Simulation summary

Au2V (space group Immm) | r2SCAN (remark: not the ground state; doubtful: it relaxed to a cell whose proportions differ from the given one's by over 8%) | cell volume (Z = 2): 100.3 Å³
GaMnZr2 (space group P4/mmm) | r2SCAN | cell volume: 75.72 Å³ | number of formula units Z: 1
LaAgGa (space group P63/mmc) | PET-OMat-S (machine-learned potential) | cell volume (6 atoms): 145.1 Å³
ZnCuZr2Si4 (space group P-4m2) | PBEsol | cell volume (8 atoms): 122.2 Å³ | volume per atom: 15.28 Å³
Cd3Mg3Se5Te (space group Cm) | HSE06 | cell volume (24 atoms): 689.0 Å³ | volume per atom: 28.71 Å³
GaIn3PSb3 (space group Amm2) | PBEsol | cell volume: 491.6 Å³ | number of formula units Z: 2 | volume per atom: 30.72 Å³
DyCr4Al8 (space group I4/mmm) | LDA | cell volume (Z = 2): 379.1 Å³
BeMnNb (space group Pnma) | r2SCAN | cell volume: 157.1 Å³ | number of atoms in the cell: 12
Zr4Nb4Sn3Ge (space group Amm2) | PBEsol | cell volume (24 atoms): 481.1 Å³
PbSb2O6 (space group C2/m) | vdW-DF2 | cell volume (18 atoms): 296.5 Å³
L10 GaTi | PET-MAD-S 1.6 (machine-learned potential) | cell volume (Z = 1): 30.97 Å³
CuPd2LiH (space group P4/mmm) | r2SCAN | cell volume (Z = 1): 55.55 Å³
AlZn2YSi (space group Imm2) | HSEsol | cell volume (10 atoms): 173.3 Å³ | volume per atom: 17.33 Å³
Ta3W (space group Immm) | SG4 | cell volume: 137.1 Å³ | number of formula units Z: 2
A15 AuZr3 | EAM (force field) | cell volume (8 atoms): 183.9 Å³
Al2CoIr (space group P4/mmm) | PBE | cell volume: 50.80 Å³ | number of atoms in the cell: 4
Mg5SrSe5S (space group Cm) | PET-OMAD-S (machine-learned potential) | cell volume: 510.1 Å³ | number of formula units Z: 2
Nb6AlPb (space group Pm-3) | mBEEF | cell volume: 143.0 Å³ | number of atoms in the cell: 8 | volume per atom: 17.88 Å³
TiO2-B | PBEsol | cell volume: 282.6 Å³ | number of atoms in the cell: 24
FeCo3PdNi3 (space group P4mm) | EAM (force field) | cell volume (Z = 1): 93.16 Å³
TeO2 (space group Aea2) | PBEsol+D3(BJ) (remark: doubtful: it relaxed to a cell whose proportions differ from the given one's by over 8%) | cell volume (12 atoms): 159.3 Å³
Ti2Ba3O7 (space group Fmm2) | r2SCAN | cell volume: 691.7 Å³ | number of atoms in the cell: 48
Zn2BNbAs4 (space group I-4) | PBEsol | cell volume (Z = 2): 324.2 Å³
orthorhombic-I HfO2 (space group Pbca) | MACE-MPA-0+D3(BJ) (machine-learned potential) | cell volume (24 atoms): 277.7 Å³